DFT results

According to vdW-DF-cx, Zr6MnInBi (P-6, No. 174) has a theoretical energy band gap of 0.00 eV. According to r²SCAN, YbNi (Pnma, No. 62) has a theoretical energy band gap of 0.00 eV. At the HSE06 level, Na2AuAs (Cmcm, No. 63) shows a theoretical energy band gap of 0.69 eV. According to r2SCAN+rVV10, Ga4BiAs3 (P-43m, No. 215) has a theoretical energy band gap of 0.00 eV. At the r²SCAN level, Ca2AgAu4Sn3 (P-4m2) shows a theoretical energy band gap of 0.00 eV. At the GW (G0W0@r2SCAN) level, tarbuttite (Zn2(PO4)(OH)) shows a theoretical energy band gap of 6.53 eV. Experiment gives unstrained CdS (wurtzite, P63mc) a band gap of 2.42 eV (at Γ). According to r²SCAN, wurtzite CdS (P63mc, No. 186) (applied [0001]–[1-100] shear of +1.5%) has a theoretical energy band gap of 1.61 eV. Measurements on Ar (solid, Fm-3m) at ambient pressure find a band gap of 14.17 eV (exciton absorption spectrum). According to HSE06+D3, fcc Ar (Fm-3m, No. 225) (pressurized to 8 GPa) has a theoretical energy band gap of 11.27 eV.